Computed values

## C21H16FN (P-1)
r²SCAN+rVV10 results
energy above hull: 197 meV/atom
cohesive energy: 5.31 eV/atom
density: 1.37 g/cm³

## Pd4LaBa (F-43m, cubic)
r²SCAN results
states at the Fermi level per eV per atom of its element (Ba 5d): 0.49
states at the Fermi level per eV per atom of its element (La 5d): 0.78
states at the Fermi level per eV per atom of its element (La 4f): 0.065
states at the Fermi level per eV per atom of its element (Pd 4d): 0.24

## Na3PuO6H2 (Fdd2, orthorhombic)
r²SCAN results
energy above hull: 0.0 meV/atom
cohesive energy: 4.30 eV/atom
density: 4.54 g/cm³
formation energy with spin-orbit coupling: -1.999 eV/atom

## CaB4S7 (Pmn21, orthorhombic), 300 K
r²SCAN results
median speed (heat carriers along the best direction): 2.2 km/s
median lifetime (heat carriers along the best direction): 2.7 ps

## Ga4InP2As3 (R3m, rhombohedral), 1 GPa
HSE06 results
lowest optical phonon at the zone centre (negative if imaginary): 44.14 cm⁻¹

## Nb3Au (111)/Ge2Sb2Te5 (0001) interface
r²SCAN+rVV10 results
shortest distance across: 2.80 Å
interface dipole: -0.80 eV

## Cr4MnCuS8 (F-43m, cubic)
r²SCAN results
absorption of a small sphere in water (400 to 700 nm): 9.0 μm²/μm³
absorption of a small sphere in water (700 to 1350 nm): 2.2 μm²/μm³

## CaZn2As2 (10-11)/Ag3PS4 (010) interface
r²SCAN+rVV10 results
work of separation: 0.61 J/m²
shortest distance across: 2.48 Å
interface dipole: -0.99 eV

## CoZnBi2O6 (R3, rhombohedral)
r²SCAN+U results
energy above hull: 114 meV/atom
density: 8.92 g/cm³
formation energy with spin-orbit coupling: -1.176 eV/atom

## Nb13ZrN (P4/mmm, tetragonal)
r²SCAN results
volume: 17.3 Å³ per atom

## Sn4Ti7 (R-3m, rhombohedral)
r²SCAN results
plasma frequency: 1.58 eV
rms Fermi velocity: 1.95 ×10⁵ m/s
resistivity times mean free path: 43.0 ×10⁻¹⁶ Ω m²
lowest plasma frequency: 0.71 eV
highest plasma frequency: 1.88 eV
resistivity times mean free path along best axis: 31.8 ×10⁻¹⁶ Ω m²

## MnNaS2 (Pmn21, orthorhombic)
r²SCAN results
electron density of states mass: 2.9 m_e
effective density of conduction states at 300 K: 1.3e+20 per cm³
distance to the next conduction band of its spin: 0.00 eV
hole mass: 1.1 m_e
hole density of states mass: 2.9 m_e
effective density of valence states at 300 K: 1.2e+20 per cm³

## In2IrZr6 (P-62m, hexagonal)
r²SCAN results
volume: 22.2 Å³ per atom

## Mg2SeS (P-4m2), donors: 5, acceptors: 5, bias: 0.3, share: 32
HSE06's form (at 32% exact exchange) with spin-orbit coupling results
calculated excess of its least direct gap over that gap: 0.00 eV
density-of-states mass of the n side's electrons: 0.26 mₑ

## Ni5Sb (Cmmm, orthorhombic)
r²SCAN results
magnetisation: 0.25 T
spin polarisation at Fermi level: -62 %

## NiPdAu (P4/nmm)
r²SCAN results
formation energy: -0.01 eV per atom

## Mo2BaTeO9 (P21, monoclinic), conduction electrons
r²SCAN with spin–orbit coupling results
remark: The electrons are so heavy that they may hop rather than move in bands, which the calculation assumes
Seebeck coefficient at 300 K (doping 1e+18 per cm³): -778 μV/K
Seebeck coefficient at 300 K (doping 1e+19 per cm³): -580 μV/K
Seebeck coefficient at 300 K (doping 1e+20 per cm³): -382 μV/K
Seebeck coefficient at 300 K (doping 1e+21 per cm³): -190 μV/K

## Ba4TeS3 (Cmmm, orthorhombic), 300 K
r²SCAN+rVV10 results
median free path (heat carriers): 55 nm
median speed (heat carriers): 1.8 km/s
median lifetime (heat carriers): 25 ps

## CuAg2Au2Zn (Pmc21)
r²SCAN results
absorption of a small sphere in water (400 to 700 nm): 28 μm²/μm³
absorption of a small sphere in water (700 to 1350 nm): 1.2 μm²/μm³

## SnCdCu2S2Te2 (Fmm2, orthorhombic), 2 GPa
HSE06 results
calculated smallest direct gap: 0.683 eV

## wolframite-type scandium tantalate (P2/c, monoclinic), interstitial oxygen (O_{i})
r²SCAN with HSE06 band edges results
transition level above valence band (0/-2): 2.58 eV
transition level below conduction band (0/-2): 3.23 eV

## GaBiO2 (R-3m, rhombohedral)
r²SCAN results
calculated band gap: 0.00 eV

## C12H12N2S2 (P-1, triclinic), 3 GPa
HSE06+D3 results
lattice constant a: 6.389 Å
lattice constant b: 6.911 Å
lattice constant c: 6.952 Å
density: 1.660 g/cm³
mean distance to the nearest neighbour: 1.186 Å

## Sn8Be7PdAs16 (I-4, tetragonal)
r²SCANh results
net magnetic moment: 0.01 μB per atom